In3GaAs3Sb in R3m / DFT-PBEsol / volume of the conventional unit cell (hexagonal axes): 678.9 Å³ / number of formula units Z: 3
KLiMg3O4 in Cm / BEEF-vdW / volume of the conventional unit cell (Z = 2): 231.6 Å³
TaFe5C in P4/mmm / DFT (r2SCAN) / volume of the conventional unit cell: 83.86 Å³ / number of atoms in the cell: 7
WVN in P2/m / PET-OMAD-S (machine-learned potential) / volume of the conventional unit cell: 66.16 Å³ / number of atoms in the cell: 6
Sr2HfNbO6 in P4/mmm / DFT-PBE / volume of the conventional unit cell: 138.6 Å³ / number of formula units Z: 1
CrIr2Ge in Fm-3m / DFT (r2SCAN) / volume of the conventional unit cell: 224.7 Å³ / number of formula units Z: 4 / volume per atom: 14.04 Å³
NbRe in Cmmm / MS2 / volume of the conventional unit cell (Z = 2): 64.14 Å³ / volume per atom: 16.03 Å³
CaFeInO4 in Cmcm / r2SCAN+U / volume of the conventional unit cell (28 atoms): 392.6 Å³
SrCu2BiF8 in P-1 / SevenNet-l3i5 (machine-learned potential) / volume of the conventional unit cell (12 atoms): 179.2 Å³ / volume per atom: 14.93 Å³
CsAgH2 in I-42d / DFT (r2SCAN) / volume of the conventional unit cell: 313.0 Å³ / number of formula units Z: 4
alpha-ThSi2-type LaSi2 in I41/amd / DFT-PBEsol / volume of the conventional unit cell (Z = 4): 251.9 Å³
CdGePAs in R3m / PET-OMAD-S (machine-learned potential) / volume of the conventional unit cell (hexagonal axes, 12 atoms): 290.2 Å³